Computed values

Ba3SrAu4Sn2 (C2, No. 5) | SCAN+rVV10 (remark: doubtful: it includes the strain energy of another functional's geometry) | heat of formation -0.87 eV per atom
NiCu14Sn (Amm2, No. 38) | DFT-r2SCAN | partial DOS of Ni 3d states at EF per eV and Ni atom 0.61 | partial DOS of Cu 3d states at EF per eV and Cu atom 0.099 | partial DOS of Sn 5s states at EF per eV and Sn atom 0.049 | partial DOS of Sn 5p states at EF per eV and Sn atom 0.44
BaCaMn4As4 (Pm, No. 6) | DFT-PBEsol | DOS within ~0.2 eV of EF 0.712 states/eV per atom | highest spin moment of any atom 2.880 μB
Mg3Ni9GeC2 (P-3m1, No. 164) | DFT-r2SCAN | partial DOS of Ni 3d states at EF per eV and Ni atom 0.29 | partial DOS of Ge 4s states at EF per eV and Ge atom 0.002 | partial DOS of Ge 4p states at EF per eV and Ge atom 0.23 | partial DOS of C 2p states at EF per eV and C atom 0.16
NbCoSi (Pnma, No. 62), helium at an interstitial site (He_i) | DFT-r2SCAN | binding energy of a single interstitial He atom -4.44 eV | effective volume of one added helium atom 5.5 Å3 | difference in total cell magnetic moment (with minus without one interstitial He atom) 0.00 μB
PbBi2CdO6 (R3, No. 146) | DFT-r2SCAN | EFG tensor eigenvalue Vzz for Pb 13.6 ×10²¹ V/m² | Pb quadrupolar asymmetry parameter ηQ 0.00 | EFG tensor eigenvalue Vzz for Cd 8.34 ×10²¹ V/m² | Cd quadrupolar asymmetry parameter ηQ 0.00
Ag2Ga2SeS3 (C2, No. 5), selenium vacancy (V_Se) | r²SCAN with HSE06 band edges | PL band width W(300 K) for hole capture by the -1 state 0.27 eV
CeGdS3 (Pnma) | DFT-r2SCAN | EFG tensor eigenvalue Vzz for Gd -5.94 ×10²¹ V/m² | Gd quadrupolar asymmetry parameter ηQ 0.73 | abs(CQ) for Gd 182 MHz | highest-frequency Gd NQR line 99.1 MHz
Li6Pt2Cu (R-3m) | DFT-r2SCAN | ρ × λ (worst axis) 18.8 ×10⁻¹⁶ Ω m²
V3MoCr2 (P4/mmm, No. 123) | DFT-r2SCAN | rigidity modulus 67.3 GPa | Young's modulus E 176 GPa | negative ratio of transverse to axial strain 0.31 | ρ 7.35 g/cm^3 | modulus of hydrostatic compression 153 GPa | universal anisotropy factor AU 1.0
Zn2WO4 (C2/c), Re on W's site, in the growth that favours it most | r²SCAN with HSE06 band edges | E_form at the VBM (q = +1) 2.68 eV | E_form at the VBM (q = 0) 3.09 eV | E_form at the VBM (q = -1) 3.85 eV | E_form at the VBM (q = -2) 5.23 eV | E_form at the VBM (q = -3) 6.80 eV
MoNi6Al (P4/mmm, No. 123) | DFT-r2SCAN | ρ × λ (worst axis) 28.6 ×10⁻¹⁶ Ω m²
Tm2Te4SO14 (P-1, No. 2) | DFT-r2SCAN | m*h (20° off [1−11]) 3.7 m₀ | m*h (24° off [11−1]) 6.2 m₀ | m*h (18° off [011]) 12 m₀
Mo2Ni5Pt5 (C2/m, No. 12) | DFT-r2SCAN | partial DOS of Mo 4d states at EF per eV and Mo atom 1.14 | partial DOS of Ni 3d states at EF per eV and Ni atom 0.93 | partial DOS of Pt 5d states at EF per eV and Pt atom 0.48
kappa-phase Hf9W4S | DFT-HSE06 | computed bandgap energy 0.00 eV
Au2InAlTe4 (I-4) | r²SCAN+rVV10 | computed smallest direct gap 0.21 eV | computed Eg (with SOC) 0.05 eV
MnAu4 (I4/m, No. 87) | DFT-r2SCAN | rigidity modulus 32 GPa | Young's modulus E 90 GPa
zinc(II) oxide, hafnium hopping between interstitial positions, charge state +4 | RPA+ on r²SCAN's orbitals (remark: this method missed its lab check) | hopping barrier within the (0 0 1) plane 1.96 eV
CdY3N (Pmmm, No. 47) | r²SCAN+SOC | DOS within ~0.2 eV of EF 0.625 states/eV per atom
SnGeSi3 (Imm2, No. 44) | PET-OMat-S (machine-learned potential) | volume per atom 23.8 Å³/atom
YAl3N4 (Cm), interstitial Ni | r²SCAN with HSE06 band edges (remark: further charges may be stable) | emission linewidth at 300 K for electron capture by the +1 charge state 0.53 eV
Zr2NiPt9 (P4/mmm, No. 123) | DFT-r2SCAN | total magnetic moment per atom 0.00 Bohr magnetons per atom
ZrNbAs (I4/mmm, No. 139), (001) plane strained biaxially by -0.8% | DFT-HSE06 | volume per atom 18.0 Å³/atom
Ba2MgP2 (Cmc2_1, No. 36) | r²SCAN+rVV10 | one-dimensional rms displacement of Ba atoms at 298 K 0.104 angstrom | one-dimensional rms displacement of Mg atoms at 298 K 0.106 angstrom | one-dimensional rms displacement of P atoms at 298 K 0.099 angstrom